[PET-MAD-S 1.6 (machine-learned potential)] monoclinic AsF4K (No. 5): cell volume V = 203.4 Å³, number of formula units Z = 2, volume per atom = 16.95 Å³
[r2SCAN+rVV10] tetragonal CsP3Zn4 (No. 123): cell volume V (8 atoms) = 167.8 Å³
[r2SCAN meta-GGA] trigonal Hg3Pb3Se5Te (No. 156): cell volume V = 425.4 Å³, number of formula units Z = 1
[r2SCAN meta-GGA] orthorhombic BaNd2O4 (No. 62): cell volume V = 481.3 Å³, number of atoms in the cell = 28
[Hartree-Fock] rhombohedral AlHgSbSe (No. 160): cell volume V (hexagonal axes, 12 atoms) = 365.5 Å³
[r2SCAN+U+rVV10] monoclinic Cl6MnSr2 (No. 14): cell volume V (18 atoms) = 451.6 Å³
[DFT (PBEsol)] La2PdCu (Amm2): cell volume V = 194.6 Å³, number of atoms in the cell = 8
[GFN1-xTB (tight binding)] monoclinic HfN6Ti5 (No. 10): cell volume V = 111.3 Å³, number of atoms in the cell = 12
[r2SCAN+D3(BJ)] Hf2Se4IBr3 (P1): cell volume V = 286.4 Å³, number of formula units Z = 1, volume per atom = 28.64 Å³
[r2SCAN+rVV10] rhombohedral At4CsRb2Tl (No. 166): cell volume V (hexagonal axes, Z = 3) = 1069 Å³
[vdW-DF-cx] TmIn3 (Pm-3m): cell volume V = 93.80 Å³, number of formula units Z = 1
[PET-OMAD-S (machine-learned potential)] orthorhombic N4RuTiW2 (No. 38): cell volume V (Z = 2) = 159.7 Å³, volume per atom = 9.979 Å³
[DFT (PBEsol)] orthorhombic GeNb2Si2TaTi3 (No. 44): cell volume V (Z = 4) = 564.5 Å³
[TM] cubic AsPdY (No. 216): cell volume V = 251.2 Å³, number of formula units Z = 4
[r2SCAN meta-GGA] ZrFe3Ge2 (Pmmn): cell volume V = 528.8 Å³, number of atoms in the cell = 36
[DFT (PBEsol)] triclinic ordered Si0.625Ge0.375O2 (No. 1): cell volume V = 292.7 Å³, number of atoms in the cell = 24